{"formula": "K₂S₂O₆ (potassium dithionate)", "sg": "P321, #150", "xc": "diffusion Monte Carlo on cohesion (with LDA's fixed nodes)", "DMC cohesive energy [eV atom⁻¹]": 4.15}